Calculated properties

compound, space group, theory, remark, result
monoclinic Ge2 Pb4 S3 Se3, C2/m, DFT-PBEsol, -, formation energy -0.42 eV per atom
tetragonal Ba4 Mg1 Sn1, P4/mmm, DFT-PBEsol, -, bulk modulus 14 GPa
Ni12Pt3Cu, P4/mmm, DFT-r2SCAN, -, mean Bader charge (Ni) 0.17 e; mean Bader charge (Pt) -0.68 e; mean Bader charge (Cu) 0.03 e
orthorhombic Br3 Cs1 In1, Imm2, SevenNet-0 (machine-learned potential), -, lowest optical phonon at the zone centre (negative if imaginary) 16.94 cm⁻¹
Ni2PtCu2Ga2, C2/m, DFT-r2SCAN, -, resistivity times mean free path along worst axis 13.1 ×10⁻¹⁶ Ω m²
orthorhombic Ba3 Si2 Sr1, Pmc2_1, r²SCAN + SOC, "The undoped crystal's own electrons and holes change the coefficient by 10 μV/K or more up to 10¹⁹ per cm³ at 600 K and up to 10²⁰ at 900 K, and the second set's often at heavier doping and lower temperature too. Those values, of which some even have their sign reversed, hang on the gap, and on giving electrons and holes the same relaxation time. r2SCAN usually makes a gap too narrow. HSE06 gives these bands a gap of 0.60 eV", "undoped conductivity over relaxation time (a, 300 K) 0.00062 ×10¹⁸ per Ω m s; undoped conductivity over relaxation time (a, 600 K) 0.089 ×10¹⁸ per Ω m s; undoped conductivity over relaxation time (a, 900 K) 0.58 ×10¹⁸ per Ω m s; undoped conductivity over relaxation time (b, 300 K) 0.00031 ×10¹⁸ per Ω m s; undoped conductivity over relaxation time (b, 600 K) 0.058 ×10¹⁸ per Ω m s; undoped conductivity over relaxation time (b, 900 K) 0.46 ×10¹⁸ per Ω m s"
Ga2Si2O7, P21/c, the Bethe-Salpeter equation (on r²SCAN's bands), -, binding energy of the lowest singlet exciton by the Bethe-Salpeter equation 0.585 eV; height of the lowest singlet exciton above the lowest triplet 112.5 meV; best-polarised oscillator strength of the first bright exciton 0.57 per nm³; total oscillator strength of the first bright exciton 0.19 per nm³; separation of the lowest singlet from the first that isn't dark 0.000 meV; height of the first bright exciton above the lowest singlet 0.000 meV
KGaPu2Cl8, P2/m, r²SCAN+rVV10 shifted to the HSE06 gap, -, onset of direct absorption at 1 per μm 3.02 eV; calculated onset above band gap 0.21 eV; onset of direct absorption at 10 per μm 5.30 eV; direct absorption at 589 nm 0.00 per μm; efficiency of an ideal solar cell 0.5 μm thick by direct absorption 2.9 %